PBEsol+DMFT predicts that tetragonal Ba2CuO4 (I4/mmm) has an electronic heat capacity coefficient γ of 2.401 mJ/(mol K²).

PBEsol+DMFT predicts that tetragonal Fe4CoZn5 (P4/mmm) (with the lattice vectors of Fe4CoAl5) has an electronic heat capacity coefficient γ of 216.5 mJ/(mol K²).

PBEsol+DMFT predicts that VMnFeMg (F-43m) has an electronic heat capacity coefficient γ of 48.64 mJ/(mol K²).

PBEsol+DMFT gives Nb2Zn (I4/mmm) an electronic heat capacity coefficient γ of 6.633 mJ/(mol K²).

PBEsol+DMFT gives orthorhombic TiMoAs2 (Pmc21) an electronic heat capacity coefficient γ of 4.236 mJ/(mol K²).

PBEsol+DMFT gives tetragonal CoCu5Al (I4mm) an electronic heat capacity coefficient γ of 44.912 mJ/(mol K²).

PBEsol+DMFT predicts that rhombohedral NbO2 (R3m) has an electronic heat capacity coefficient γ of 15.375 mJ/(mol K²).

PBEsol+DMFT predicts that tetragonal SrNi2Si2 (I4/mmm) has an electronic heat capacity coefficient γ of 7.595 mJ/(mol K²).

PBEsol+DMFT gives tetragonal FeAs2 (I4/mcm) an electronic heat capacity coefficient γ of 5.841 mJ/(mol K²).

PBEsol+DMFT predicts that orthorhombic Mn3Fe4Co (Pmm2) has an electronic heat capacity coefficient γ of 33.368 mJ/(mol K²).

PBEsol+DMFT gives rhombohedral Co6Al2BC (R-3m) an electronic heat capacity coefficient γ of 32.48 mJ/(mol K²).

PBEsol+DMFT predicts that the hexagonal RuB (11-20) surface (P-6m2) (5.7 Å slab) has an electronic heat capacity coefficient γ of 3.168 mJ/(mol K²).